Simulation summary

Q: What does r²SCAN+rVV10 give for C8H17BrN2 (P2_1)?
A: The nearest neighbours (C–H) is 1.09 Å, the nearest neighbours (C–N) is 1.47 Å and the nearest neighbours (H–Br) is 2.69 Å.

Q: What does r²SCAN+rVV10 give for Ag6CdTe4 (I-42m)?
A: The nearest neighbours (Ag–Te) is 2.85 Å, the nearest neighbours (Cd–Te) is 2.88 Å and the nearest neighbours (Ag–Ag) is 2.89 Å.

Task: estimate the DFT (r2SCAN) result for Mn2NiSi (I-4m2).
Answer: nearest neighbours (Mn–Mn) 2.53 Å, nearest neighbours (Mn–Ni) 2.53 Å and nearest neighbours (Mn–Si) 2.53 Å

Task: estimate the DFT (r2SCAN) result for TiPt9Al2 (P4/mmm).
Answer: nearest neighbours (Pt–Al) 2.72 Å, nearest neighbours (Pt–Pt) 2.75 Å and nearest neighbours (Ti–Pt) 2.75 Å